Calculated properties

When hexagonal B1 Ga1 N2 in P6̄m2 (at 3 GPa) is calculated with HSE06+D3, the volume change is -10.57 %. We ran HSE12s on orthorhombic Ge1 Si2 Y2 in Immm and found that its lowest ω_opt(Γ) (< 0 if imaginary) is 86.77 cm-1. We ran HSE06 hybrid DFT on triclinic Mn1 O8 Rb1 Se2 in P1̄ and found that its computed minimum direct band gap is 3.16 eV. We ran HSE06 hybrid DFT on Co on Y's site in YCo3O6 in C2/m (remark: further charges may be stable) and found that its (0/-1) charge transition level above the VBM is 0.47 eV, its (0/-1) charge transition level below the CBM is 3.70 eV, its (-1/-2) charge transition level above the VBM is 4.03 eV and its (-1/-2) charge transition level below the CBM is 0.14 eV. We ran HSE06 + SOC on rhombohedral Ge1 In1 Te3 in R3̄ and found that its σ_a/τ (undoped, 600 K) is 0.00070 ×10¹⁸ per Ω m s, its σ_a/τ (undoped, 900 K) is 0.032 ×10¹⁸ per Ω m s, its c-axis electrical conductivity per relaxation time σ/τ of the undoped material at 600 K is 0.00027 ×10¹⁸ per Ω m s and its c-axis electrical conductivity per relaxation time σ/τ of the undoped material at 900 K is 0.014 ×10¹⁸ per Ω m s. We ran r2SCAN+U on rhombohedral Fe2 Mg1 O6 Pd1 in R3 and found that its crystallographic density D_x is 5.44 g/cm3 and its energy above the lowest-energy combination of other phases is 32 meV/atom. We ran r2SCAN meta-GGA on an isolated Bi solute atom in cubic FeGe (remark: it replaces Ge; with a chemical potential of 0.0 eV for the replaced atom) and found that its solution energy referenced to the solute's elemental chemical potential is 2.23 eV. When the B_Mg–N_O center in periclase (MgO) is calculated with HSE06 hybrid DFT (remark: B_Mg–N_O(+4) has rearranged away from the named sites; B_Mg–N_O(+4) may not be converged), the metastable (+4/+3) charge transition level above the VBM is 1.37 eV and the metastable (+4/+3) charge transition level below the CBM is 5.17 eV. We ran r2SCAN+rVV10 on trigonal Ga1 Sb4 Te7 in P3̄m1 and found that its DOS at E_F with SOC is 0.27 per eV per atom. We ran AM05 on the v_Zn⁰ defect (site 2 of 2) in triclinic Cu7 Ni1 Zn4 in P1̄ (24-atom cell, from the pure elements) (remark: doubtful: it includes the strain energy of another functional's geometry) and found that its E_form is 2.13 eV. When amorphous Hf49La21Zr17Al13 oxynitride with 6% N is calculated with r2SCAN+rVV10 (remark: a learned potential made the glass), the clamped-ion relative permittivity is 4.27 and the static permittivity ε_s is 19.7. When a tetragonal BaTiO₃(100)/AgCu₂PS₄(010) junction is calculated with r2SCAN+rVV10, the closest atomic contact across the interface is 1.92 angstrom. We ran r2SCAN meta-GGA on Mg2Ag5Ga4 in P-1 and found that its cell volume per atom is 17.8 Å³ per atom. We ran r2SCAN shifted to the HSE06 gap + SOC on orthorhombic F6 Pb1 Ra2 in Immm and found that its long-wavelength index of refraction is 1.63, its high-frequency dielectric constant ε_∞ is 2.65, its index of refraction at 589 nm is 1.65, its long-wavelength birefringence is 0.002, its Δn at 589 nm is 0.002 and its ν_d is 49. When hexagonal Be3 Si1 V2 in P6₃/mmc is calculated with r2SCAN meta-GGA, the cell volume per atom is 10.1 Å³ per atom. We ran r2SCAN meta-GGA on tetragonal Co2 Ir1 Pt1 Ti2 Zn2 in P4̄m2 and found that its principal component of the electric field gradient at the titanium site is -0.80 ×10²¹ V/m², its quadrupole asymmetry parameter for titanium is 0.90, its Ti quadrupolar coupling constant C_Q (absolute value) is 4.80 MHz, its position of the highest-frequency peak in the titanium NQR spectrum is 0.939 MHz, its principal component of the electric field gradient at the zinc site is 0.69 ×10²¹ V/m² and its quadrupole asymmetry parameter for zinc is 0.89.